Simulation summary

The (001) facet of BaNbF7 (barium niobium fluoride) (P2_1/m) (top layer F, then F, from the bulk band edges) was studied in DFT-r2SCAN, where its surface electron affinity χ equals 4.37 eV.

Within DFT-HSE06, the (001) surface of BaMn2O3 (Immm) (ending in Mn over O, from the bulk band edges) is found to have a surface electron affinity χ of 1.51 eV.

Within DFT-r2SCAN, the (112) surface of CaH2P2O7 (C2/c) (ending in H over O, O, O and H, from the bulk band edges) is found to have a surface electron affinity χ of 1.58 eV.

A two-dimensional crystal of VPO$_5$ was studied in MGGAC, where its electron affinity χ equals 6.15 eV.

The (101) surface of rutile SnO2 (P42/mnm) (8.0 Å film) was studied in DFT-HSE06, where its surface electron affinity χ equals 5.95 eV. In experiments on SnO2 (P42/mnm), the surface electron affinity is 5 eV.

Within DFT-r2SCAN, the (311) facet of IrVGe (F-43m) (terminated by Ir over Ge, from the bulk band edges) is found to have a surface electron affinity χ of 4.29 eV.

The (110) facet of Ag$_2$BaSiSe$_2$Te$_2$ (Fmm2) (10.9 Å slab) was studied in HISS, where its surface electron affinity χ equals 3.53 eV.

The (10-11) facet of In$_2$BaP$_2$ (P6$_3$/mmc) (terminated by a half-occupied layer of BaIn$_2$ over In, from the bulk band edges) was studied in DFT-HSE06, where its surface electron affinity χ equals 1.68 eV.

Within DFT-PBEsol, a (11-20) film of SrBiO3 (about 12 Å thick (on the ordered crystal's own axes), with S for the outermost O) is found to have an electron affinity χ of 5.24 eV.

Within DFT-r2SCAN, the (112) facet of ZrAg$_2$CaF$_8$ (I-4) (terminated by 3 F over CaAg$_2$ZrF, from the bulk band edges) is found to have a surface electron affinity χ of 3.98 eV.

The (11-1) facet of β-Mo$_2$HfO$_8$ (C2/c) (terminated by 2 O over O, from the bulk band edges) was studied in DFT-HSE06, where its surface electron affinity χ equals 5.03 eV.

Within DFT-HSE06, the (112) facet of Cu$_2$Sr$_3$O$_5$ (Immm) (terminated by SrO over SrO, from the bulk band edges) is found to have a surface electron affinity χ of 1.42 eV.

The (01-12) facet of AlScCO (R-3m) (terminated by Al over O, from the bulk band edges) was studied in DFT-r2SCAN, where its surface electron affinity χ equals 2.70 eV.

Within r2SCAN+rVV10, the (11-1) facet of AlAgTeS (Cc) (terminated by S over Al, from the bulk band edges) is found to have a surface electron affinity χ of 3.80 eV.

The (100) facet of MgRb$_2$ClBr$_3$ (Immm) (7.5 Å slab) was studied in r2SCAN+D3(BJ), where its surface electron affinity χ equals 1.57 eV.

Within DFT-r2SCAN, the (001) surface of CuTaO3 (C2/m) (ending in half a plane of Cu over O, from the bulk band edges) is found to have a surface electron affinity χ of 3.69 eV.